PET-MAD-S 1.6+D3(BJ) (machine-learned potential) predicts that CO$_4$Sn [Cc] has a unit-cell volume (Z = 4) of 283.1 Å³.
DFT-HSE06 gives As$_2$O$_5$Ti [P2$_1$] a unit cell volume (Z = 2) of 314.1 Å³ and a volume per atom of 19.63 Å³.
bond-order (force field) gives Cd8TeSe7 [P3m1] a cell volume of 452.2 Å³ and a number of formula units Z of 1.
MACE-MPA-0+D3(BJ) (machine-learned potential) gives ClILi$_2$ [P4mm] a unit cell volume of 90.78 Å³ and a number of formula units Z of 1.